| Formula | Space group | Functional | Remark | Result |
|---|---|---|---|---|
| BaSr₂O₃ | C2/m | DFT-r2SCAN | - | cell volume (24 atoms) 444.5 Å³ |
| potassium tetraselenoantimonate | R3c | PET-OMAD-S+D3(BJ) (machine-learned potential) | doubtful | cell volume (hexagonal axes) 1370 Å³; number of atoms in the cell 48 |
| CoV₂RuO₆ | R3 | DFT-PBEsol | doubtful | unit cell volume (hexagonal axes) 281.5 Å³; number of formula units Z 3; volume per atom 9.383 Å³ |
| BaLa₂Te₄ | Cmcm | r2SCAN+rVV10 | - | cell volume V 1102 Å³; number of atoms in the cell 28; volume per atom 39.34 Å³ |
| AgZn₂GaTe₄ | I4̄2m | r2SCAN+rVV10 | - | volume of the unit cell 465.4 Å³; number of atoms in the cell 16 |
| tetragonal urea (CH₄N₂O) | - | DFT (LDA) | - | volume of the unit cell 127.2 Å³; number of atoms in the cell 16 |
| Sr₅Ge₃ | P4/ncc | DFT-r2SCAN | - | cell volume 1052 Å³; number of formula units Z 4 |
| YAgCd | C2/m | SCAN+rVV10 | - | cell volume V 267.9 Å³; number of atoms in the cell 12; volume per atom 22.33 Å³ |
| ZrPt | Pmma | DFT-r2SCAN | - | unit-cell volume (4 atoms) 72.78 Å³; volume per atom 18.19 Å³ |
| TiTcIrSn | F4̄3m | DFT-r2SCAN | - | cell volume (16 atoms) 250.4 Å³ |
| SnGe₄Se₄Te | R3m | rVV10 | - | unit-cell volume (hexagonal axes, 30 atoms) 792.7 Å³; volume per atom 26.42 Å³ |
| bismuth selenobromide | R3m | rev-vdW-DF2 | - | volume of the unit cell (hexagonal axes, 9 atoms) 289.0 Å³ |